Computed values

[r²SCAN] ZnS (110)/La interface: specific interfacial energy = -4.86 J m⁻²
[r²SCAN] diamond (100)/Mo interface: specific interfacial energy = 4.02 J m⁻²
[r²SCAN] H-terminated diamond (111)/Er₃Si₅ interface: specific interfacial energy = 0.61 J m⁻²
[r²SCAN] Ga₂AsP (001)/Zr interface: specific interfacial energy = -1.90 J m⁻²